Computed values

- Ruddlesden–Popper Ba3Sn2O7, Ba-on-Sn antisite: HSE06 (remark: further charges may be stable) ε(2+/1+) − Ev 1.12 eV, Ec − ε(2+/1+) 2.42 eV, ε(1+/1−) − Ev 1.29 eV, Ec − ε(1+/1−) 2.25 eV, ε(1−/2−) − Ev 1.68 eV, Ec − ε(1−/2−) 1.86 eV
- a-Al25Si12.5O62.5 (at.%), H-on-O substitution, site-averaged: r²SCAN (remark: the same calculation in HSE06 failed its lab check; a learned potential made the glass) ε(1+/0) − Ev 4.10 eV, acceptor ionization energy (0/1−) 3.44 eV, ε(1+/1−) − Ev 3.77 eV
- triclinic Ba(PF6)F (space group P-1), O-on-F substitution, on the 2i (0.4, 0.69, 0.25) site: HSE06 ε(1+/0) − Ev 1.51 eV, donor ionization energy (1+/0) 7.17 eV, acceptor ionization energy (0/1−) 2.97 eV, Ec − ε(0/1−) 5.71 eV
- trigonal WMo2Se2S4 (space group P3m1), S vacancy, Wyckoff site 1b, x = 1/3, y = 2/3, z = 0.42: HSE06 acceptor ionization energy (0/1−) 0.84 eV, Ec − ε(0/1−) 0.31 eV
- magnesium oxide, N-on-O substitution complexed with a Li-on-Mg substitution: PBE0 ε(3+/0) − Ev 1.62 eV, acceptor ionization energy (0/1−) 2.09 eV, ε(1−/2−) − Ev 3.77 eV
- tetragonal Ga2SiS (space group I-42d), Ga vacancy: HSE06 (remark: further charges may be stable) ε(1+/1−) − Ev 0.52 eV, Ec − ε(1+/1−) 1.60 eV, ε(1−/2−) − Ev 1.89 eV, Ec − ε(1−/2−) 0.22 eV, ε(2−/3−) − Ev 1.97 eV, Ec − ε(2−/3−) 0.15 eV
- BiMgVO5 (space group P21/c), Cr on Mg's site: HSE06 (remark: further charges may be stable) ε(2+/1+) − Ev 0.58 eV, Ec − ε(2+/1+) 3.82 eV, ε(1+/0) − Ev 3.73 eV, donor ionization energy (1+/0) 0.67 eV
- alpha-CaAlF5 (space group C2/c), Si on Al's site: HSE06 ε(1+/1−) − Ev 7.94 eV, Ec − ε(1+/1−) 1.69 eV
- baddeleyite-type hafnium oxide, Mg-on-Hf substitution complexed with a Ca-on-Hf substitution: HSE06 (remark: the host may rearrange around Ca_Hf–Mg_Hf(0); the host may rearrange around Ca_Hf–Mg_Hf(-2)) ε(0/2−) − Ev 1.35 eV, Ec − ε(0/2−) 4.34 eV
- Ag6W3O8(TeO3)4 (space group C2/c), Nb on W's site, site 8f at 0.16 0.31 0.34: HSE06 (remark: further charges may be stable) acceptor ionization energy (0/1−) 0.62 eV, Ec − ε(0/1−) 3.27 eV
- m-zirconia, O vacancy complexed with a C-on-O substitution: r²SCAN acceptor ionization energy (0/1−) 3.59 eV, ε(1−/2−) − Ev 4.00 eV
- monoclinic Ba6Te3SeS2 (space group C2/m), Se vacancy: DD-RSH-CAM (remark: further charges may be stable) ε(2+/1+) − Ev 1.48 eV, Ec − ε(2+/1+) 1.40 eV, ε(1+/0) − Ev 2.55 eV, donor ionization energy (1+/0) 0.33 eV
- low quartz (silica), silicon–oxygen divacancy: r²SCAN (remark: a lower state of v_O–v_Si(+2) may be missing; v_O–v_Si(+2) may not be converged) ε(2+/0) − Ev 0.90 eV
- HZO (space group Pc), W-on-Hf substitution, chemically ordered alloy: HSE06 ε(2+/1+) − Ev 3.06 eV, Ec − ε(2+/1+) 2.53 eV, ε(1+/0) − Ev 3.43 eV, donor ionization energy (1+/0) 2.15 eV, acceptor ionization energy (0/1−) 4.73 eV, Ec − ε(0/1−) 0.86 eV
- monoclinic YAM, Al-on-Y antisite, Wyckoff position 4e at (0.02, 0.1, 0.31): HSE06 ε(0/2−) − Ev 5.71 eV, Ec − ε(0/2−) 0.33 eV
- cubic TiFeIrAl intermetallic (space group F-43m), Si-on-Al substitution: r2SCAN with HSE06 band edges ε(1+/0) − Ev 1.62 eV, donor ionization energy (1+/0) 0.00 eV
- pseudobrookite-type aluminum titanate, Mg-on-Al substitution: r2SCAN with HSE06 band edges acceptor ionization energy (0/1−) 1.18 eV, Ec − ε(0/1−) 3.57 eV
- tetragonal magnesium indium tin arsenide MgIn2SnAs4 (space group I-42m), C-on-As substitution: HSE06 acceptor ionization energy (0/1−) 0.03 eV, Ec − ε(0/1−) 0.89 eV
- GeSiS3 (space group P21/c), Al on Si's site: r2SCAN+rVV10 with HSE06 band edges (remark: further charges may be stable) acceptor ionization energy (0/1−) 0.64 eV, Ec − ε(0/1−) 2.26 eV
- tetragonal magnesium indium aluminum telluride MgInAlTe4 (space group I-4), Sn-on-In substitution: r2SCAN+rVV10 with HSE06 band edges ε(1+/0) − Ev 1.23 eV, donor ionization energy (1+/0) 0.95 eV, acceptor ionization energy (0/1−) 1.50 eV, Ec − ε(0/1−) 0.68 eV
- tetragonal calcium bismuth oxide Ca4Bi2O (space group I4/mmm), O self-interstitial: DD-RSH-CAM (remark: further charges may be stable) ε(0/2−) − Ev 0.63 eV, Ec − ε(0/2−) 0.92 eV
- amorphous AlN, interstitial H, mean over sites: r²SCAN (remark: the same calculation in HSE06 failed its lab check in oxides; a learned potential made the glass) ε(1+/0) − Ev 2.26 eV, acceptor ionization energy (0/1−) 1.77 eV, ε(1+/1−) − Ev 2.02 eV
- beta-silicon nitride, As in an interstitial position: HSE06 (remark: further charges may be stable) ε(3+/2+) − Ev 0.02 eV, Ec − ε(3+/2+) 5.75 eV, ε(2+/1+) − Ev 1.68 eV, Ec − ε(2+/1+) 4.08 eV, ε(1+/0) − Ev 2.75 eV, donor ionization energy (1+/0) 3.02 eV
- tetragonal AgIn2PSe2 (space group I-4m2), Ag-on-In antisite: HSE06 ε(1−/2−) − Ev 0.69 eV, Ec − ε(1−/2−) 0.16 eV
- monoclinic Ag2HgSnTe2S2 (space group C2), Sr-on-Ag substitution: r2SCAN+rVV10 with HSE06 band edges ε(1+/0) − Ev 0.65 eV, donor ionization energy (1+/0) 0.01 eV
- tetragonal mercury cadmium telluride HgCdTe2 (space group P-4m2), In-on-Cd substitution: r2SCAN+rVV10 with HSE06 band edges (remark: further charges may be stable) ε(1+/0) − Ev 0.72 eV, donor ionization energy (1+/0) 0.00 eV
- monoclinic cadmium zinc telluride CdZnTe2 (space group Cm), Li-on-Cd substitution, site 2a: 0.24 0 0.91: r2SCAN+rVV10 with HSE06 band edges acceptor ionization energy (0/1−) 0.07 eV, Ec − ε(0/1−) 1.77 eV
- bixbyite indium oxide, Zn-on-In substitution complexed with a Zn-on-In substitution: HSE06 (remark: the host may rearrange around Zn_In–Zn_In(+1)) ε(1+/0) − Ev 0.61 eV, donor ionization energy (1+/0) 2.00 eV
- wolframite-type MgMoO4 (space group P2/c), C on O's site, site 4g at 0.28 0.39 0.06: r2SCAN with HSE06 band edges (remark: further charges may be stable) ε(1+/0) − Ev 3.27 eV, donor ionization energy (1+/0) 0.68 eV
- K2TeO3 (space group P-3), Te on K's site, site 1b at 0 0 0.5: HSE06 ε(2−/3−) − Ev 4.17 eV, Ec − ε(2−/3−) 0.59 eV
- chalcopyrite CdGeP2 (space group I-42d), Ge on Cd's site: DD-RSH-CAM ε(2+/1+) − Ev 0.84 eV, Ec − ε(2+/1+) 0.87 eV, ε(1+/0) − Ev 1.04 eV, donor ionization energy (1+/0) 0.66 eV
- a-Zr18.18Al18.18O63.64 (at.%), N in an interstitial position, site-averaged: HSE06 (remark: this method failed its lab check; a learned potential made the glass) ε(1+/0) − Ev 2.33 eV, donor ionization energy (1+/0) 2.94 eV, acceptor ionization energy (0/1−) 2.55 eV, Ec − ε(0/1−) 2.72 eV, ε(1−/2−) − Ev 3.49 eV, Ec − ε(1−/2−) 1.78 eV